Computed values

r2SCAN+rVV10 predicts that tungsten selenide (WSe₂) (P6₃mc) (T = 600 K) has a median speed of heat-carrying phonons along the highest-κ direction of 2.3 km/s and a median relaxation time τ of the heat carriers in the direction of maximum thermal conductivity of 23 ps.
r²SCAN predicts that intermetallic Mg₂PtAg (Fm3̄m) has a bulk resistivity at room temperature of 5 μΩ·cm.
PBEsol+U predicts that La2MgRhO6 (P21/c) has an electronic part of the relative permittivity (ε_el) of 7.77, an ionic dielectric constant of 15.4, an optical index n of 2.79, a refractive index anisotropy (Δn) of 0.299, a reflectance R (hν < E_g) of 0.223 and an electronic polarizability volume of 20.1 Å³ per formula unit.
r²SCAN gives Ba₅Nb₂O₉(O₂) (C2/c) an electron density-of-states effective mass of 3.1 m₀, a 300 K effective density of conduction-band states N_C of 1.3e+20 cm^-3, an energy separation to the next conduction band of 0.00 eV, a m_h of 4.2 m₀, a density of states effective mass of holes of 5.1 m₀ and a valence band effective density of states N_v at 300 K of 2.9e+20 cm^-3.